Simulation summary

PBEsol predicts that NaAlAsH in P6$_{3}$mc has an elastic constant C$_{33}$ of 41.54 GPa, an elastic constant C$_{44}$ of 20.27 GPa, a Poisson's ratio ν$_{H}$ in the Hill approximation of 0.223, a longitudinal sound velocity v$_{l}$ (polycrystalline) of 4.996 km s⁻¹, a transverse wave speed c$_{T}$ in a polycrystalline solid of 2.983 km s⁻¹ and a Debye temperature (elastic) of 372.0 K.

r²SCAN with HSE06 band edges predicts that $\mathrm{V_{Rh}}$ in RhSbSe in P2$_{1}$3 has a no. of unpaired electrons for defect charge +1 of 0.00, a no. of unpaired electrons for defect charge 0 of 1, a no. of unpaired electrons for defect charge -2 of 1 and a no. of unpaired electrons for defect charge -3 of 0.00.

r²SCAN+rVV10 gives the cubic VH$_{2}$(111)/6H SiC(10$\bar{1}$0) interface a shortest nearest-neighbor distance across the interface of 2.02 angstrom.

r2SCAN predicts that intermetallic Mg$_{2}$RhAg in Fm$\bar{3}$m has a reflectance at a wavelength of 450 nm of 44 %, a reflectance at a wavelength of 550 nm of 58 %, a reflectance at a wavelength of 633 nm of 67 % and a reflectance at a wavelength of 650 nm of 68 %.